Formula; Space group; Method; Unit-cell volume (Z = 2) [Å³]
orthorhombic lithium arsenate; Pmn21, No. 31; r²SCAN+rVV10; 163.7